First-principles data

crystal; symmetry; theory; remark; conduction-band effective mass [m_0]; observed
RuF2Cl2; Cmmm; rVV10; not the ground state; 2.26; -
Li3Cu2FeO6; C2/m; r2SCAN+U; -; 3.20; -
monoclinic WO3; P21/c; r2SCAN+SOC; -; 0.48; electron mass 0.9 m_e (298 K, approximate value)
NiCrSbO6; P42nm; r2SCAN+U; -; 3.30; -
AgCuMgSiS4; I-4; TASK; -; 0.32; -
Hg3(SeO4)(TeO3)2; P21; r2SCAN+rVV10; -; 1.10; -
LuZnSbO; P4/nmm; r2SCAN; -; 1.17; -
C4H5N2O3P; P21/c; r2SCAN+rVV10; -; 3.60; -